Mn3TeO6 (R-3); PBE+U (remark: not the ground state); magnetic moment 15.0 μB/formula unit
RbCuSb2Te4 (P21/m); r²SCAN+rVV10; magnetic moment 0.00 μB/formula unit
Sb4Te (P3m1); r²SCAN+rVV10; magnetic moment 0.00 μB/formula unit
Cr3As2O8 (P21/c); PBE+U (remark: another spin order may be lower); magnetic moment 4.00 μB/formula unit
CsWOBr4 (C2); r²SCAN+U+rVV10; magnetic moment 0.00 μB/formula unit
NaAsSe2 (Pm); r²SCAN+rVV10; magnetic moment 0.00 μB/formula unit
TiMnPt2 (I4/mmm); r²SCAN+rVV10 (remark: other calculations of this phase find no net moment); magnetic moment 3.93 μB/formula unit
Cs5CuBi2 (R-3m); r²SCAN; magnetic moment 0.00 μB/formula unit
MoCoAl5 (P4/mmm); r²SCAN (remark: another spin order may be lower); magnetic moment 1.10 μB/formula unit
UHfC2 (R-3m); r²SCAN; magnetic moment 0.00 μB/formula unit
Sc6Hf21C25 (R-3m); GGA-PBEsol; magnetic moment 0.00 μB/formula unit
Cd2ZnTeO6 (R3); r²SCAN+rVV10; magnetic moment 0.00 μB/formula unit
Fe2O3 (Pnma); r²SCAN+U; magnetic moment 0.00 μB/formula unit
LaMnFeCrN4 (Pmm2); r²SCAN+rVV10; magnetic moment 0.00 μB/formula unit
Li2NiSn2 (I41/amd); r²SCAN; magnetic moment 0.00 μB/formula unit
Ru3Ge (Pm-3m); PBE+rVV10L (remark: doubtful; another spin order may be lower); magnetic moment 0.53 μB/formula unit